r²SCAN+U shifted to the HSE06 gap gives ZnNi4O5 (C2/m) a direct-transition absorption onset at α = 1 × 10⁴ cm⁻¹ of 4.66 eV, a computed absorption edge offset above E_g of 0.75 eV, a direct-transition absorption onset at α = 10 × 10⁴ cm⁻¹ of 4.98 eV, a direct absorption coefficient at 589 nm of 0.00 per μm and an ideal solar conversion efficiency of a 0.5 micron thick PV cell without phonon-assisted absorption of 0.0 %.
r²SCAN+U shifted to the HSE06 gap predicts that MnBeCa2O5 (Cmc2_1) has a direct-transition absorption onset at α = 1 × 10⁴ cm⁻¹ of 3.45 eV, a computed absorption edge offset above E_g of 0.52 eV, a direct-transition absorption onset at α = 10 × 10⁴ cm⁻¹ of 3.89 eV, a direct absorption coefficient at 589 nm of 0.00 per μm and an ideal solar conversion efficiency of a 0.5 micron thick PV cell without phonon-assisted absorption of 1.2 %.
r²SCAN shifted to the HSE06 gap predicts that mercury(II) tetrathiocyanatocobaltate(II) (I-4) has a direct-transition absorption onset at α = 1 × 10⁴ cm⁻¹ of 3.52 eV, a computed absorption edge offset above E_g of 0.19 eV, a direct-transition absorption onset at α = 10 × 10⁴ cm⁻¹ of 3.55 eV, a direct absorption coefficient at 589 nm of 0.00 per μm and an ideal solar conversion efficiency of a 0.5 micron thick PV cell without phonon-assisted absorption of 1.1 %.
r²SCAN+rVV10 shifted to the HSE06 gap predicts that cupric tetrafluoroborate (C2/m) has a direct-transition absorption onset at α = 1 × 10⁴ cm⁻¹ of 6.03 eV, a computed absorption edge offset above E_g of 1.40 eV, a direct-transition absorption onset at α = 10 × 10⁴ cm⁻¹ of 6.46 eV, a direct absorption coefficient at 589 nm of 0.00 per μm and an ideal solar conversion efficiency of a 0.5 micron thick PV cell without phonon-assisted absorption of 0.0 %.
r²SCAN shifted to the HSE06 gap predicts that NaRbSeO3 (P-3m1) has a direct-transition absorption onset at α = 1 × 10⁴ cm⁻¹ of 5.83 eV, a computed absorption edge offset above E_g of 0.26 eV, a direct-transition absorption onset at α = 10 × 10⁴ cm⁻¹ of 5.90 eV, a direct absorption coefficient at 589 nm of 0.00 per μm and an ideal solar conversion efficiency of a 0.5 micron thick PV cell without phonon-assisted absorption of 0.0 %.
r²SCAN shifted to the HSE06 gap predicts that amblygonite (LiAlPO4F) has a direct-transition absorption onset at α = 1 × 10⁴ cm⁻¹ of 9.27 eV, a computed absorption edge offset above E_g of 1.13 eV, a direct-transition absorption onset at α = 10 × 10⁴ cm⁻¹ of 9.92 eV, a direct absorption coefficient at 589 nm of 0.00 per μm and an ideal solar conversion efficiency of a 0.5 micron thick PV cell without phonon-assisted absorption of 0.0 %.
r²SCAN+rVV10 shifted to the HSE06 gap gives NdBiI6 (C2) (remark: 4f levels left out) a direct-transition absorption onset at α = 1 × 10⁴ cm⁻¹ of 3.69 eV, a computed absorption edge offset above E_g of 0.21 eV, a direct-transition absorption onset at α = 10 × 10⁴ cm⁻¹ of 3.76 eV, a direct absorption coefficient at 589 nm of 0.00 per μm and an ideal solar conversion efficiency of a 0.5 micron thick PV cell without phonon-assisted absorption of 0.6 %.
r²SCAN shifted to the HSE06 gap predicts that BaZn2V2O8 (P-3) has a direct-transition absorption onset at α = 1 × 10⁴ cm⁻¹ of 5.42 eV, a computed absorption edge offset above E_g of 0.10 eV, a direct-transition absorption onset at α = 10 × 10⁴ cm⁻¹ of 5.45 eV, a direct absorption coefficient at 589 nm of 0.00 per μm and an ideal solar conversion efficiency of a 0.5 micron thick PV cell without phonon-assisted absorption of 0.0 %.
r²SCAN shifted to the HSE06 gap gives Y3DyLi4S8 (R-3m) (remark: 4f levels left out) a direct-transition absorption onset at α = 1 × 10⁴ cm⁻¹ of 3.88 eV, a computed absorption edge offset above E_g of 1.00 eV, a direct-transition absorption onset at α = 10 × 10⁴ cm⁻¹ of 3.94 eV, a direct absorption coefficient at 589 nm of 0.00 per μm and an ideal solar conversion efficiency of a 0.5 micron thick PV cell without phonon-assisted absorption of 0.1 %.
r²SCAN+rVV10 shifted to the HSE06 gap gives C9H14N2O2 (P-1) a direct-transition absorption onset at α = 1 × 10⁴ cm⁻¹ of 6.00 eV, a computed absorption edge offset above E_g of 0.07 eV, a direct-transition absorption onset at α = 10 × 10⁴ cm⁻¹ of 6.05 eV, a direct absorption coefficient at 589 nm of 0.00 per μm and an ideal solar conversion efficiency of a 0.5 micron thick PV cell without phonon-assisted absorption of 0.0 %.
r²SCAN shifted to the HSE06 gap predicts that titanium oxydifluoride (C222_1) has a direct-transition absorption onset at α = 1 × 10⁴ cm⁻¹ of 5.05 eV, a computed absorption edge offset above E_g of 0.00 eV, a direct-transition absorption onset at α = 10 × 10⁴ cm⁻¹ of 5.06 eV, a direct absorption coefficient at 589 nm of 0.00 per μm and an ideal solar conversion efficiency of a 0.5 micron thick PV cell without phonon-assisted absorption of 0.0 %.
r²SCAN+rVV10 shifted to the HSE06 gap gives C12H32Br2CuO10 (P-1) a direct-transition absorption onset at α = 1 × 10⁴ cm⁻¹ of 3.45 eV, a computed absorption edge offset above E_g of 0.25 eV, a direct-transition absorption onset at α = 10 × 10⁴ cm⁻¹ of 4.48 eV, a direct absorption coefficient at 589 nm of 0.00 per μm and an ideal solar conversion efficiency of a 0.5 micron thick PV cell without phonon-assisted absorption of 1.1 %.
r²SCAN+rVV10 shifted to the HSE06 gap gives H3O5Cl (P2_1/c) a direct-transition absorption onset at α = 1 × 10⁴ cm⁻¹ of 8.91 eV, a computed absorption edge offset above E_g of 0.96 eV, a direct-transition absorption onset at α = 10 × 10⁴ cm⁻¹ of 9.40 eV, a direct absorption coefficient at 589 nm of 0.00 per μm and an ideal solar conversion efficiency of a 0.5 micron thick PV cell without phonon-assisted absorption of 0.0 %.
r²SCAN+U shifted to the HSE06 gap gives Mo2CrAgO8 (P-3m1) a direct-transition absorption onset at α = 1 × 10⁴ cm⁻¹ of 4.14 eV, a computed absorption edge offset above E_g of 0.26 eV, a direct-transition absorption onset at α = 10 × 10⁴ cm⁻¹ of 4.50 eV, a direct absorption coefficient at 589 nm of 0.00 per μm and an ideal solar conversion efficiency of a 0.5 micron thick PV cell without phonon-assisted absorption of 0.0 %.
r²SCAN+U shifted to the HSE06 gap predicts that VAcAsO6 (P312) has a direct-transition absorption onset at α = 1 × 10⁴ cm⁻¹ of 3.25 eV, a computed absorption edge offset above E_g of 0.17 eV, a direct-transition absorption onset at α = 10 × 10⁴ cm⁻¹ of 4.85 eV, a direct absorption coefficient at 589 nm of 0.00 per μm and an ideal solar conversion efficiency of a 0.5 micron thick PV cell without phonon-assisted absorption of 1.8 %.
r²SCAN+U shifted to the HSE06 gap gives Fe2P2O7 (P21/c) a direct-transition absorption onset at α = 1 × 10⁴ cm⁻¹ of 4.17 eV, a computed absorption edge offset above E_g of 0.05 eV, a direct-transition absorption onset at α = 10 × 10⁴ cm⁻¹ of 6.49 eV, a direct absorption coefficient at 589 nm of 0.00 per μm and an ideal solar conversion efficiency of a 0.5 micron thick PV cell without phonon-assisted absorption of 0.0 %.